DFT results

Task: estimate the GGA-PBE result for Al3FeCo (space group #8) (remark: another spin order may be lower).
Answer: net moment 2.17 μB/formula unit

Q: What does r2SCAN+rVV10 give for RbInGe2Te6 (space group P1)?
A: The net magnetic moment is 0.00 μB per formula unit.

Q: What does GGA-PBEsol give for Mg4ZrTaFe2Rh8 (space group I4/mmm) (remark: another spin order may be lower)?
A: The net moment is 8.65 μB/formula unit.

Task: estimate the r2SCAN meta-GGA result for CsNaNi4As4 (space group #123).
Answer: magnetic moment 0.00 μB per formula unit

Task: estimate the r2SCAN meta-GGA result for Ta5Re2Os8Al5 (space group #139).
Answer: total spin moment 0.00 μB per formula unit

Task: estimate the r2SCAN meta-GGA result for Eu2Mg2SiGe (space group #26) (remark: another spin order may be lower).
Answer: net magnetic moment 14.00 μB per formula unit

Task: estimate the r2SCAN+rVV10 result for MgMn2Bi2 (space group P-3m1).
Answer: total spin moment 0.00 μB/formula unit

Q: What does r2SCAN+U give for Bi3Ni2TaO9 (space group #19)?
A: The magnetic moment is 0.00 μB/formula unit.

Task: estimate the r2SCAN meta-GGA result for Ca3Ni5Ga (space group #74).
Answer: net moment per formula unit 0.00 μB

Task: estimate the r2SCAN meta-GGA result for GaBr2O4(ClO2) (space group #11).
Answer: net magnetic moment 0.00 μB/formula unit

Task: estimate the r2SCAN meta-GGA result for NaBa2Sr2SiS4 (space group #3).
Answer: total magnetic moment 0.00 μB per formula unit

Q: What does r2SCAN meta-GGA give for RbK2Cu2F7 (space group #139)?
A: The total magnetic moment per formula unit is 0.00 μB.

Task: estimate the r2SCAN meta-GGA result for Ca2FeTiO6 (space group P-1).
Answer: total magnetic moment 0.00 μB/formula unit

Q: What does r2SCAN meta-GGA give for CaGa4 (space group #139)?
A: The total spin moment per formula unit is 0.00 μB.

Task: estimate the r2SCAN meta-GGA result for CaMn3Ge (space group #191).
Answer: net magnetisation 0.00 μB per formula unit

Q: What does GGA-PBE give for Ta3V2Rh5B5 (space group #59)?
A: The total spin moment per formula unit is 0.00 μB.

Q: What does r2SCAN+rVV10 give for Pt2AgH (space group #164)?
A: The magnetic moment per formula unit is 0.00 μB.

Q: What does r2SCAN+U give for ZnNiF5 (space group #5)?
A: The total spin moment is 1.00 μB/formula unit.

Task: estimate the r2SCAN meta-GGA result for TlPbRu2O7 (space group Imma).
Answer: magnetic moment 0.00 μB/formula unit

Q: What does GGA-PBE give for BaFeGe (space group #62)?
A: The total spin moment is 0.00 μB per formula unit.

Q: What does r2SCAN+rVV10 give for KTl2Ag3S3 (space group #11)?
A: The net magnetisation per formula unit is 0.00 μB.

Task: estimate the GGA-PBEsol result for Fe2Pd3Zn (space group #123) (remark: another spin order may be lower).
Answer: net magnetic moment 6.64 μB/formula unit

Q: What does r2SCAN meta-GGA give for Sc2Co3Si5 (space group #15) (remark: the magnetic order is undecided)?
A: The magnetic moment per formula unit is 0.00 μB.

Q: What does r2SCAN meta-GGA give for B20 iron germanide?
A: The magnetic moment is 0.00 μB per formula unit.

Q: What does r2SCAN+U+rVV10 give for CsBiMn4Cl6 (space group #216)?
A: The total spin moment per formula unit is 0.00 μB.

Task: estimate the r2SCAN meta-GGA result for Ba4MgGe2N6 (space group #70).
Answer: magnetic moment 0.00 μB per formula unit

Task: estimate the r2SCAN+U result for Ba2FeCrO5 (space group #8).
Answer: net magnetic moment 0.00 μB per formula unit

Task: estimate the r2SCANh result for CuFeO(AsO4) (space group #15).
Answer: net moment 0.00 μB/formula unit

Task: estimate the r2SCAN+U result for Rb2KMnF6 (space group #139).
Answer: net magnetic moment 4.0 μB per formula unit

Q: What does r2SCAN meta-GGA give for Sc5Ta2B12 (space group #10)?
A: The net magnetic moment is 0.00 μB per formula unit.

Task: estimate the rVV10 result for 1T-titanium ditelluride (space group #164).
Answer: total spin moment per formula unit 0.00 μB

Q: What does r2SCAN meta-GGA give for CeAcPa2O8 (space group #119)?
A: The net magnetic moment is 1.00 μB/formula unit.